[r²SCAN] Cu1 Na1 Se3 (C2/c, monoclinic): energy above the convex hull = 78 meV per atom, cohesive energy per atom = 2.93 eV per atom, DOS at EF = 0.30 per eV per atom, γ_band = 3.55 mJ/(mol K²), D_calc = 4.57 g/cc